Simulation summary

clausthalite (PbSe) by PBE -> unit cell volume 238.9 Å³, number of atoms in the cell 8
rock-salt CaO in Fm-3m by LAK -> unit cell volume (8 atoms) 111.9 Å³, volume per atom 13.99 Å³
ZnCsBr3 in C2/c by r2SCAN+rVV10 -> unit cell volume (Z = 12) 2019 Å³
L12 Pd3Lu by PBE+D3 -> unit cell volume (Z = 1) 65.56 Å³
RhPt in I41/amd by r2SCAN -> unit cell volume (8 atoms) 116.1 Å³
CrFe2Si in I4/mmm by PBEsol -> unit cell volume 84.34 Å³, number of formula units Z 2
GaCsTe2 in I-4m2 by r2SCAN+rVV10 -> unit cell volume 287.2 Å³, number of atoms in the cell 8
Ba4Zr3O10 in I4/mmm by HISS -> unit cell volume 526.1 Å³, number of atoms in the cell 34, volume per atom 15.47 Å³
SnSb2Se2Te2 in R-3m by PBEsol -> unit cell volume (hexagonal axes, 21 atoms) 582.2 Å³
ZrSn3O8 in P2 by rigid-ion Morse (force field) -> unit cell volume (12 atoms) 144.6 Å³
Mo5MgSe8 in F-43m by B1WC -> unit cell volume 1169 Å³, number of atoms in the cell 56
CoMn in Pm-3m by optB88-vdW -> unit cell volume (Z = 1) 22.94 Å³
MnP-type NiSi in Pnma by PBEsol -> unit cell volume (Z = 4) 94.40 Å³
ferruccite (NaBF4) by HSE06 -> unit cell volume 295.7 Å³, number of atoms in the cell 24, volume per atom 12.32 Å³
ZrCu in Cm by PET-MAD-S 1.6 (machine-learned potential) -> unit cell volume 279.2 Å³, number of formula units Z 8
Mn2CH2 in P-3m1 by r2SCAN -> unit cell volume 35.00 Å³, number of formula units Z 1
SnHfPb2O6 in P4/mmm by CHGNet 0.3.0 (machine-learned potential) -> unit cell volume 142.2 Å³, number of formula units Z 1
In3BP4 in P-43m by PBEsol -> unit cell volume (8 atoms) 169.4 Å³
MgSr3Se4 in P4/mmm by PET-MAD-S 1.6 (machine-learned potential) -> unit cell volume (Z = 1) 228.4 Å³
GaCu2S3 in Cm by PBEsol -> unit cell volume 213.7 Å³, number of formula units Z 2
Tl4Pd4K3 in I-43m by r2SCAN -> unit cell volume 596.2 Å³, number of atoms in the cell 22
BaN2 in I4/mmm by r2SCAN+D3 -> unit cell volume 109.1 Å³, number of atoms in the cell 6
ZnNiRuZr in Pmmm by rSCAN -> unit cell volume (4 atoms) 57.88 Å³
SrAgAs in P21/m by r2SCAN -> unit cell volume (Z = 6) 429.3 Å³